DFT results

With r²SCAN, we obtain for monoclinic GeSi$_2$As$_3$ (C2/m) a volume of the conventional unit cell (Z = 4) of 587.0 Å³.
Calculations on orthorhombic intermetallic Zr$_2$PtNi (Amm2) with PET-OMAD-S (machine-learned potential) yield a volume of the conventional unit cell (8 atoms) of 140.4 Å³.
With GGA-PBEsol, we obtain for hexagonal intermetallic BaAu$_5$ (P6/mmm) a volume of the conventional unit cell (Z = 1) of 136.2 Å³ and a volume per atom of 22.69 Å³.
With rVV10, we obtain for GeBi3SbS7 (P3m1) a volume of the conventional unit cell of 306.0 Å³ and a number of atoms in the cell of 12.
With r²SCAN, we obtain for witherite (BaCO$_3$) (Pnma) a volume of the conventional unit cell of 305.2 Å³, a number of formula units Z of 4 and a volume per atom of 15.26 Å³.
Calculations on monoclinic magnesium cadmium telluride (MgCdTe$_2$) (Cm) with r²SCAN yield a volume of the conventional unit cell of 552.0 Å³, a number of atoms in the cell of 16 and a volume per atom of 34.50 Å³.
Calculations on trigonal IrSF (P3m1) with DFT-LDA yield a volume of the conventional unit cell of 43.29 Å³, a number of formula units Z of 1 and a volume per atom of 14.43 Å³.
Calculations on monoclinic ruthenium cobalt nickel silicide (RuCo$_2$NiSi$_8$) (P2/m) with GFN1-xTB (tight binding) yield a volume of the conventional unit cell of 174.6 Å³, a number of formula units Z of 1 and a volume per atom of 14.55 Å³.